PBE+D3(BJ) gives ordered GaSe0.5S0.5 (P-6m2, no. 187) a unit-cell volume of 185.5 Å³ and a number of atoms in the cell of 8.
vdW-DF3-opt2 predicts that Zn4S2SeTe (I-42m) has a unit cell volume of 359.3 Å³, a number of formula units Z of 2 and a volume per atom of 22.46 Å³.